Simulation summary

formula & symmetry & system & method & remark & CBM effective mass [mₑ] \\
\hline
C2H4N2Se2 & P21/c & - & vdW-DF-cx & - & 1.15 \\
UCe3K3S8 & #166 & - & r²SCAN+rVV10 & - & 7.00 \\
(H3O)2SnCl6·8H2O & P21/c & - & r²SCAN+rVV10 & - & 5.70 \\
La2MgPbO5 & #71 & - & rSCAN & - & 0.47 \\
BiSbS3 & #12 & - & r²SCAN+rVV10 & - & 0.87 \\
theta-Al2O3 & #12 & +1.12% [100]/[010] shear strain & hybrid DFT (HSE06) & doubtful: the differences between the cells may be largely numerical noise or rounding & 0.38 \\
Li3NbO4 & I-42m & - & DFT (PBEsol) & - & 2.42 \\
C3HClTe3 & #14 & - & rVV10 & - & 0.99 \\
ZnPb5Se6 & #12 & - & hybrid DFT (HSE06) & doubtful & 0.19 \\
Sr(OH)I & C2/m & - & DFT (r2SCAN) & - & 0.34 \\
Ta3SeCl7 & #156 & - & r²SCAN+rVV10 & - & 2.80 \\
Cd2Hg3S4Se & Imm2 & - & DFT (r2SCAN) & - & 0.04 \\
B3N2P & #119 & - & DFT (PBEsol) & - & 0.41 \\
GaPdAg2F6 & #2 & - & DFT (r2SCAN) & - & 0.76 \\
CdPdCs2H6 & #225 & - & DFT (r2SCAN) & - & 0.51 \\
C4H8Br2N4 & #14 & - & r²SCAN+rVV10 & - & 4.80 \\
CsIF6 & #166 & - & DFT-LDA & - & 1.20 \\
Eu6PoO12 & R-3 & - & DFT (r2SCAN) & - & 5.70 \\
UPb3Na2S6 & #12 & - & r²SCAN+rVV10 & - & 10.00 \\
LuCuO2 & R-3m & - & DFT (r2SCAN) & - & 0.71 \\
BaSrB2F10 & Imm2 & - & DFT (PBEsol) & - & 0.54 \\
Ag2CdSiSTe3 & P1 & P1 order with 50% unlike pairs & DFT (r2SCAN) & - & 0.14 \\
Al6P4AsSb & #156 & - & HISS & - & 0.35 \\
V4Co4Si3Ge & P-43m & - & WC & - & 0.36 \\